DFT results

Sc$_2$AlGaO$_6$ (Cm, #8); DFT-LDA; volume of the conventional unit cell (20 atoms) 223.1 Å³
Fr5Br2I3 (C2/m); DFT (PBEsol); conventional cell volume 1094 Å³; number of formula units Z 2
Y$_3$AuCu$_2$ (P4/mmm, #123); mBEEF; unit-cell volume (6 atoms) 129.9 Å³
K$_2$Ir(IO$_3$)$_6$ (R$\bar{3}$, #148); r2SCAN meta-GGA; cell volume V (hexagonal axes, Z = 3) 1247 Å³
AuTiS$_2$ (P6$_3$/mmc, #194); r2SCAN meta-GGA; unit-cell volume 152.5 Å³; number of formula units Z 2; volume per atom 19.06 Å³
Sc$_2$InN$_3$ (Cmcm, #63); DFT (PBEsol); unit cell volume (Z = 4) 279.3 Å³
W$_5$TiAl$_2$ (P$\bar{4}$m2, #115); HSE06 hybrid DFT; unit cell volume (Z = 1) 122.6 Å³; volume per atom 15.32 Å³
ZrSiNbN3 (P3m1); HSE06 hybrid DFT; volume of the unit cell (Z = 1) 59.51 Å³
EuAuCd (Pnma); PBE+U; volume of the conventional unit cell (Z = 4) 315.7 Å³
In2Ga2PSb3 (P3m1); r2SCAN meta-GGA; volume of the unit cell 238.2 Å³; number of formula units Z 1
Hf3CN2 (Immm); DFT (PBEsol); unit cell volume (12 atoms) 140.3 Å³
V$_2$ZrSi$_2$ (I4/mmm, #139); DFT (PBEsol); unit cell volume 149.4 Å³; number of atoms in the cell 10